At the r2SCAN+U level, Fr4PuO5 (I4) shows a mean net atomic charge of Fr from Bader analysis of 0.84 e, a mean net atomic charge of Pu from Bader analysis of 2.52 e and a mean net atomic charge of O from Bader analysis of -1.18 e.
According to BEEF-vdW, the (11-20) surface of La2Ni2GeSi (P-6m2) (4.1 Å film) (remark: doubtful: it includes the strain energy of another functional's geometry) has a γ_surf of 1.27 J/m^2.
According to DFT (r2SCAN), tetragonal LaYGa (P4/nmm, tetragonal) has a net magnetization of 0.14 T and a spin polarisation at the Fermi level of 84 %.
At the r2SCAN+U level, monoclinic CoTi₂O₂(PO₄)₂ (P2₁/c, monoclinic) (at 300 K) shows a κph ∥ a of 5.1 W/m-K, a lattice thermal conductivity along [010] of 4.2 W/m-K and a phonon thermal conductivity parallel to c of 4.5 W/m-K.
According to r2SCAN+rVV10, C9H7N3O (C2/c) has an electron effective mass of 4.70 m0.
According to DFT (r2SCAN), monoclinic NaNbO₂F₂ (P2₁/c, monoclinic) has a ΔE(VB1–VB2) of 0.00 eV.
At the DFT (r2SCAN) level, trigonal Mg₄Nb₂O₉ (P3̄c1, trigonal) shows a phonon free energy at 50 K of 73 meV/atom, a phonon free energy at 100 K of 72 meV/atom, a phonon free energy at 200 K of 66 meV/atom, a phonon free energy at 298 K of 53 meV/atom, a phonon free energy at 600 K of -22 meV/atom and a phonon free energy at 1000 K of -175 meV/atom.
According to r2SCAN+rVV10, BaLaAuSeS2 (Cmcm) has a hole effective mass along the a axis of 0.51 m0, a hole effective mass along [001] of 1.3 m0 and a m*h,b of 3.8 m0.